DFT results

compound, symmetry, theory, density of electronic states g(E) within roughly 0.4 eV on either side of the Fermi level [states/eV per atom]
Zr2Co, I4/mcm, MS1, 1.042
MoSnSeTe3, "P-6m2, no. 187", rev-vdW-DF2, 0.365